Within r²SCAN, HfSiAs in P4/nmm is found to have a M_tot per f.u. of 0.00 μB. Within r²SCAN, orthorhombic AuBiTe in Pca21, No. 29 is found to have a M_tot per f.u. of 0.00 μB. Within r2SCAN+rVV10, ZrIn in P4/mmm is found to have a M_tot per f.u. of 0.00 μB. Within r²SCAN, orthorhombic VCrK2F10 in Pmc21, No. 26 (remark: another spin order may be lower) is found to have a M_tot per f.u. of 3.00 μB. Co3IrNi2 in P2/m was studied in r²SCAN (remark: another spin order may be lower), where its M_tot per f.u. equals 7.70 μB. Tl2CuFeCl6 in P21/c was studied in r2SCAN+U+rVV10, where its M_tot per f.u. equals 3.0 μB. Within r2SCAN+rVV10, monoclinic RaBeAsO4F in Cc, No. 9 is found to have a M_tot per f.u. of 0.00 μB. Li4Y3NpTe8 in R-3m was studied in r2SCAN+rVV10, where its M_tot per f.u. equals 4.0 μB. Within r²SCAN, orthorhombic SnNi5CeSi2 in Cmcm, No. 63 (remark: the magnetic order is undecided) is found to have a M_tot per f.u. of 1.08 μB. Within GGA-PBE, GaTa4Te4S4 in F-43m is found to have a M_tot per f.u. of 0.60 μB. Within r²SCAN, cubic N2H8NaGaF6 in Fm-3m, No. 225 is found to have a M_tot per f.u. of 0.00 μB. Within vdW-DF3-opt2, SiSeS in P21/c is found to have a M_tot per f.u. of 0.00 μB. tetragonal GaIr2Mn2Ti2Ge in P-4m2, No. 115 was studied in r²SCAN, where its M_tot per f.u. equals 0.00 μB. Within HSE06+D3, Sb2S3 in Pnma is found to have a M_tot per f.u. of 0.00 μB. Within HSE, tetragonal Ta2O3Cl3 in P4/mmm, No. 123 is found to have a M_tot per f.u. of 0.00 μB. Within GGA-PBE, hexagonal ScCeCSe in P63mc, No. 186 is found to have a M_tot per f.u. of 0.67 μB. Within optB88-vdW, trigonal VWSeTe3 in P3m1, No. 156 (remark: another spin order may be lower) is found to have a M_tot per f.u. of 0.93 μB. YCrGe2 in Cmcm was studied in GGA-PBE (remark: another spin order may be lower), where its M_tot per f.u. equals 2.72 μB. BaSc2Te4 in Pnma was studied in r2SCAN+rVV10, where its M_tot per f.u. equals 0.00 μB. tetragonal Al3ZnPd4 in P4/mmm, No. 123 was studied in r²SCAN, where its M_tot per f.u. equals 0.00 μB. T′-La2CuO4 in I4/mmm was studied in r2SCAN+U, where its M_tot per f.u. equals 0.00 μB. Within LAK, Cr2SiO4 in Fddd (remark: in its own antiferromagnetic order) is found to have a M_tot per f.u. of 0.00 μB. Within r²SCAN, tetragonal ZnSiSb2 in I-42d, No. 122 is found to have a M_tot per f.u. of 0.00 μB. orthorhombic MoLaO3 in Pnma, No. 62 was studied in HSE, where its M_tot per f.u. equals 0.00 μB. Hf2VSnSe8 in P2/m was studied in GAM (remark: not the ground state), where its M_tot per f.u. equals 1.25 μB. Within r²SCAN, ilmenite-type cobalt metatitanate is found to have a M_tot per f.u. of 0.00 μB. Within r2SCAN+D4, cubic germanium monotelluride in Fm-3m, No. 225 is found to have a M_tot per f.u. of 0.00 μB. Ti8Cu3Zn in P4/mmm was studied in r²SCAN, where its M_tot per f.u. equals 0.00 μB. Within HSE, Ba2NiO3F in P4/nmm (remark: another spin order may be lower) is found to have a M_tot per f.u. of 1.00 μB. EuZnGe in Immm was studied in GGA-PBEsol (remark: another spin order may be lower), where its M_tot per f.u. equals 6.98 μB. monoclinic yttrium carbodiimide in C2/m, No. 12 was studied in HSE, where its M_tot per f.u. equals 0.00 μB. Within r²SCAN, Hf4C3N in C2/m is found to have a M_tot per f.u. of 0.00 μB.